DFT results

With r2SCAN + SOC, we obtain for p-type transport in SnHgCu2Se2S2 (Fmm2, orthorhombic) (remark: The undoped crystal's own electrons and holes change the coefficient by 10 μV/K or more up to 10¹⁹ per cm³ at 300 K, up to 10²⁰ at 600 K and up to 10²⁰ at 900 K, and the second set's often at heavier doping and lower temperature too. Those values, of which some even have their sign reversed, hang on the gap, and on giving electrons and holes the same relaxation time. r2SCAN usually makes a gap too narrow. HSE06 gives these bands a gap of 0.54 eV) a highest power factor over relaxation time (300 K) of 13 ×10¹⁰ W/(m K² s), a highest power factor over relaxation time (600 K) of 38 ×10¹⁰ W/(m K² s) and a highest power factor over relaxation time (900 K) of 61 ×10¹⁰ W/(m K² s).